HSE06 gives Mg3Rh2Cu (Cmmm, no. 65) a lowest optical phonon at the zone centre (negative if imaginary) of 82.14 cm⁻¹.
B1WC predicts that cubic CaSiO3 perovskite has a lowest optical phonon at the zone centre (negative if imaginary) of 233.5 cm⁻¹.
PBEsol gives Ta2W2Cu (I4/mmm) a lowest optical phonon at the zone centre (negative if imaginary) of 100.9 cm⁻¹, a resistivity from phonons at 300 K (in the basal plane) of 25.18 μΩ cm, a resistivity from phonons at 300 K (along c) of 39.86 μΩ cm, an electron-phonon coupling constant λ of 0.507 and an electrons' mean free path at 300 K of 5.791 nm.
MACE-MPA-0 (machine-learned potential) predicts that LaBiAl2O6 (R3, no. 146) has a lowest optical phonon at the zone centre (negative if imaginary) of 96.35 cm⁻¹.
PET-OMat-S (machine-learned potential) gives SrZn2P2 (I4/mmm, no. 139) a lowest optical phonon at the zone centre (negative if imaginary) of 70.66 cm⁻¹.
PBEsol predicts that La2Cu2In (Immm) has a lowest optical phonon at the zone centre (negative if imaginary) of 76.45 cm⁻¹.
PBEsol gives Hf3SnH (Pm-3m) a lowest optical phonon at the zone centre (negative if imaginary) of 123.9 cm⁻¹.
PBEsol gives TaWCo4 (P-3m1, no. 164) a lowest optical phonon at the zone centre (negative if imaginary) of 46.46 cm⁻¹.
MACE-MPA-0 (machine-learned potential) gives HfZr2NbO8 (I4/mmm, no. 139) a lowest optical phonon at the zone centre (negative if imaginary) of -203.8 cm⁻¹.
LDA predicts that half-Heusler TiNiGe (F-43m, no. 216) has a lowest optical phonon at the zone centre (negative if imaginary) of 250.7 cm⁻¹.
MACE-MPA-0 (machine-learned potential) predicts that MnPt14Sn (P4/mmm, no. 123) has a lowest optical phonon at the zone centre (negative if imaginary) of 57.99 cm⁻¹.
PBEsol gives BeZn3Te4 (P-43m, no. 215) ((111) biaxial strain, ε = +1.5%) a lowest optical phonon at the zone centre (negative if imaginary) of 60.65 cm⁻¹, a mean electronic relative permittivity of 8.651, a long-wavelength refractive index (mean over directions) of 2.941 and a birefringence (extraordinary less ordinary index) of -0.029.
AM05 gives WC-type NbN (uniaxial strain ∥ [11-20]: -2%) a lowest optical phonon at the zone centre (negative if imaginary) of 536.4 cm⁻¹.
r²SCAN+D3(BJ) gives Zr3SeS5 (R3, no. 146) ((0001) biaxial strain, ε = -0.5%) a lowest optical phonon at the zone centre (negative if imaginary) of 65.98 cm⁻¹.
PET-OMAD-S (machine-learned potential) predicts that Ta2NbN3 (Cm, no. 8) has a lowest optical phonon at the zone centre (negative if imaginary) of 158.2 cm⁻¹.
PBEsol predicts that Na2O (Fm-3m, no. 225) has a lowest optical phonon at the zone centre (negative if imaginary) of 238.3 cm⁻¹, a mean lattice thermal conductivity at 300 K of 8.146 W/(m K) and a mean lattice thermal conductivity at 300 K with a single isotope of each element of 8.147 W/(m K).
PBEsol predicts that Na2TlPSe4 (I-42m) (remark: doubtful) has a lowest optical phonon at the zone centre (negative if imaginary) of 23.67 cm⁻¹.
r2SCAN predicts that Re4S4Te3Se (R3m) (+1% biaxial strain in the (0001) plane) has a lowest optical phonon at the zone centre (negative if imaginary) of 93.02 cm⁻¹.
SevenNet-l3i5 (machine-learned potential) gives Si5CGe4 (R3m, no. 160) (uniaxial strain ∥ [0001]: -1%) a lowest optical phonon at the zone centre (negative if imaginary) of 57.55 cm⁻¹.
HSE06 predicts that BaAu2SiTe3Se (P1, no. 1) (uniaxial strain ∥ [100]: -1.6%) has a lowest optical phonon at the zone centre (negative if imaginary) of 23.38 cm⁻¹.
MACE-MPA-0 (machine-learned potential) predicts that Y2LuGaO (P4/mmm, no. 123) (at p = 15 GPa) has a lowest optical phonon at the zone centre (negative if imaginary) of 91.91 cm⁻¹.
MACE-MPA-0 (machine-learned potential) predicts that La2PdZnAs2O2 (P-4m2, no. 115) has a lowest optical phonon at the zone centre (negative if imaginary) of 56.88 cm⁻¹.
PET-OMAD-S (machine-learned potential) gives SrCu2O4 (Pmna) a lowest optical phonon at the zone centre (negative if imaginary) of 61.14 cm⁻¹, a mean lattice thermal conductivity at 300 K of 7.254 W/(m K) and a mean lattice thermal conductivity at 300 K with a single isotope of each element of 7.297 W/(m K).
r2SCAN predicts that Ca2Ag2SeTeF2 (P4mm, no. 99) (at the lattice parameters of Sr2Ag2SeTeF2) has a lowest optical phonon at the zone centre (negative if imaginary) of 32.83 cm⁻¹.